## MgCo$_{4}$Sn$_{6}$ in I-42m
DFT (r2SCAN) results
electronic density of states N(E$_{F}$) with SO coupling: 0.42 per eV per atom